DFT results

formula & space group & theory & result \\
\hline
Sn₅Si₃ & Cm & DFT-PBEsol & unit cell volume 460.4 Å³; number of formula units Z 2; volume per atom 28.78 Å³ \\
Ta₇N₉ & P321 & DFT-r2SCAN & unit cell volume (16 atoms) 183.5 Å³ \\
ZrTaC2 & P4/mmm & DFT-r2SCAN & unit cell volume (Z = 1) 47.88 Å³ \\
MnPt₃Fe₄ & C2/m & PET-OMat-S (machine-learned potential) & unit cell volume 208.8 Å³; number of formula units Z 2 \\
ZrFeSe & F4̄3m & DFT-r2SCAN & unit cell volume (12 atoms) 195.6 Å³ \\
Ti₂CdC & R3m & DFT-PBEsol & unit cell volume (hexagonal axes) 174.9 Å³; number of formula units Z 3; volume per atom 14.57 Å³ \\
EuHCl & P4/nmm & DFT-r2SCAN & unit cell volume (6 atoms) 111.5 Å³; volume per atom 18.59 Å³ \\
Cr₂OSBr₂ & Pmm2 & rev-vdW-DF2 & unit cell volume 120.9 Å³; number of atoms in the cell 6 \\
MoPt3 & I4/mmm & EAM (force field) & unit cell volume 122.8 Å³; number of atoms in the cell 8 \\
NaCl-type ThN & - & OFR2 & unit cell volume (8 atoms) 135.6 Å³; volume per atom 16.95 Å³ \\
TcRb₂Cl₆ & Fm3̄m & r2SCAN+rVV10 & unit cell volume 960.5 Å³; number of formula units Z 4 \\
VPbTeO₆ & P3̄1c & DFT-r2SCAN & unit cell volume 248.9 Å³; number of atoms in the cell 18 \\